Computed values

DFT (r2SCAN) predicts that Sc2MnSi2 [P4/mbm] has a bulk modulus of 98 GPa.
DFT (PBEsol) predicts that Cs2Pt3Te4 [Fmmm] has a bulk modulus of 18 GPa.
r2SCAN+rVV10 predicts that cubic Ag3GeTe4 [Pm-3m, #221] has a bulk modulus of 67 GPa.
DFT (r2SCAN) predicts that TaW [Fd-3m] has a bulk modulus of 259 GPa.